{"formula": "Sc4RuPt3", "sg": "P4/mmm", "xc": "r2SCAN meta-GGA", "energy above hull (E_hull) [meV atom⁻¹]": 16, "atomization energy per atom [eV atom⁻¹]": 6.10, "electronic density of states at the Fermi level N(EF) [per eV per atom]": 0.46, "unenhanced Sommerfeld coefficient γ [mJ/(mol K²)]": 8.72, "theoretical density [g/cm^3]": 10.4, "DFT+SOC formation energy [eV atom⁻¹]": -1.143}
{"formula": "Co2Nb4MoSe12", "sg": "C2/m", "xc": "r2SCAN+rVV10", "energy above hull (E_hull) [meV atom⁻¹]": 98, "atomization energy per atom [eV atom⁻¹]": 4.72, "electronic density of states at the Fermi level N(EF) [per eV per atom]": 0.22, "unenhanced Sommerfeld coefficient γ [mJ/(mol K²)]": 9.7, "theoretical density [g/cm^3]": 6.25}
{"formula": "MgAuAl", "sg": "Pnma", "xc": "r2SCAN meta-GGA", "energy above hull (E_hull) [meV atom⁻¹]": 0.0, "atomization energy per atom [eV atom⁻¹]": 3.43, "electronic density of states at the Fermi level N(EF) [per eV per atom]": 0.32, "unenhanced Sommerfeld coefficient γ [mJ/(mol K²)]": 2.28, "theoretical density [g/cm^3]": 7.64, "DFT+SOC formation energy [eV atom⁻¹]": -0.553}
{"formula": "LaPd2Au", "sg": "R-3m", "xc": "r2SCAN meta-GGA", "energy above hull (E_hull) [meV atom⁻¹]": 86, "atomization energy per atom [eV atom⁻¹]": 4.62, "electronic density of states at the Fermi level N(EF) [per eV per atom]": 0.39, "unenhanced Sommerfeld coefficient γ [mJ/(mol K²)]": 3.64, "theoretical density [g/cm^3]": 10.71, "DFT+SOC formation energy [eV atom⁻¹]": -0.735}